First-principles data

MnFe2Al [F-43m]
functional: DFT (PBEsol)
remark: not the ground state
unit-cell volume (Z = 4): 188.8 Å³

SiGe [R3m]
functional: DFT (PBEsol)
cell volume V (hexagonal axes): 636.6 Å³
number of formula units Z: 15

Rb3VSe4 [I-43m]
functional: PET-OMat-S (machine-learned potential)
unit-cell volume: 586.4 Å³
number of atoms in the cell: 16

HfTiO4 [Cmmm]
functional: MACE-MPA-0 (machine-learned potential)
unit cell volume (12 atoms): 140.4 Å³

La4AuSn8 [Pmm2]
functional: r2SCAN meta-GGA
volume of the unit cell: 377.8 Å³
number of formula units Z: 1
volume per atom: 29.06 Å³

Cd2HgZn3S6 [P3m1]
functional: PET-OMat-S (machine-learned potential)
volume of the conventional unit cell: 278.4 Å³
number of atoms in the cell: 12
volume per atom: 23.20 Å³

pyrite-type ZnSe2
functional: DFT (PBEsol)
cell volume V: 242.2 Å³
number of formula units Z: 4

Cu4C4N4TeSeS2 [Cm]
functional: MACE-MPA-0 (machine-learned potential)
cell volume V: 631.4 Å³
number of formula units Z: 2